DFT results

SevenNet-0 (machine-learned potential) predicts that Mn5Cu in Cmmm (remark: doubtful: it relaxed to a cell whose proportions differ from the given one's by over 8%) has a unit cell volume of 135.0 Å³ and a number of atoms in the cell of 12.
MACE-MPA-0 (machine-learned potential) gives RuNb2WC4 in Pmm2 a conventional cell volume of 85.91 Å³, a number of formula units Z of 1 and a volume per atom of 10.74 Å³.